First-principles data

formula & symmetry & theory & remark & total spin moment [μB/formula unit] \\
\hline
holmium orthovanadate (HoVO$_4$) & P2$_1$/c & r2SCAN & 4f moments left out & 0.00 \\
ScEr$_3$ & Pm$\bar{3}$m & r2SCAN & 4f moments left out & 0.00 \\
CdTl$_4$I$_6$ & P4/mnc & r2SCAN+rVV10 & - & 0.00 \\
Ga$_3$La$_2$KGe$_5$As$_4$O$_2$ & P2/m & HSE06 & - & 0.00 \\
WVSe$_2$Te$_2$ & P3m1 & rev-vdW-DF2 & another spin order may be lower & 0.82 \\
Au$_2$Zr$_6$O & I4/mmm & r2SCAN & - & 0.00 \\
RhHf$_5$Ge$_3$ & P6$_3$/mcm & r2SCAN & - & 0.00 \\
InZrTaN4 & P4122 & r2SCAN & - & 0.00 \\